| Crystal | Symmetry | System | observed | Method | Remark | Result |
|---|---|---|---|---|---|---|
| Hf3Ti3In2 | Immm | - | - | DFT (r2SCAN) | - | calculated band-gap energy (incl. SOC) 0.00 eV |
| triclinic ZnSb | P1̄ | - | ZnSb (Pbca): band gap = 0.56 eV | hybrid DFT (HSE06) | - | calculated band-gap energy (incl. SOC) 0.00 eV |
| Ti4Ir2Pd3 | C2/m | - | - | DFT (r2SCAN) | - | calculated band-gap energy (incl. SOC) 0.00 eV |
| monoclinic Sn₃Te₂Se | C2/c | - | - | hybrid DFT (HSE06) | - | calculated band-gap energy (incl. SOC) 0.00 eV |
| tetragonal DyAgSb₂ | P4/nmm | - | - | DFT (r2SCAN) | 4f levels left out | calculated band-gap energy (incl. SOC) 0.00 eV |
| GaSe0.375S0.625 | P63/mmc | random alloy | - | hybrid DFT (HSE06) | - | calculated band-gap energy (incl. SOC) 2.18 eV; calculated minimum vertical gap between the valence and conduction bands 2.41 eV; calculated band gap bowing parameter 0.00 eV |
| orthorhombic Ti₂AuGa₃ | Imm2 | - | - | DFT (r2SCAN) | - | calculated band-gap energy (incl. SOC) 0.00 eV |
| La2Pd4InAs3 | P-4m2 | - | - | hybrid DFT (HSE06) | - | calculated band-gap energy (incl. SOC) 0.00 eV |
| V3W2Cr4 | P-3m1 | - | - | DFT (r2SCAN) | - | calculated band-gap energy (incl. SOC) 0.00 eV |
| rhombohedral Hf₃Fe₈Al | R3m | - | - | DFT (r2SCAN) | - | calculated band-gap energy (incl. SOC) 0.00 eV |
| SnTe2 | P21/m | - | - | hybrid DFT (HSE06) | - | calculated band-gap energy (incl. SOC) 0.00 eV |
| Li4Y3SbSe8 | R-3m | - | - | hybrid DFT (HSE06) | - | calculated band-gap energy (incl. SOC) 2.09 eV |
| monoclinic Ti₂Pd₄Au₃ | C2/m | - | - | DFT (r2SCAN) | - | calculated band-gap energy (incl. SOC) 0.00 eV |
| monoclinic Ba₉La₂S₁₂ | C2/m | - | - | hybrid DFT (HSE06) | - | calculated band-gap energy (incl. SOC) 3.14 eV |
| cubic PtGaAl | F4̄3m | - | - | DFT (r2SCAN) | - | calculated band-gap energy (incl. SOC) 0.00 eV |
| AgCu3In4Te8 | P1 | - | - | hybrid DFT (HSE06) | - | calculated band-gap energy (incl. SOC) 0.75 eV |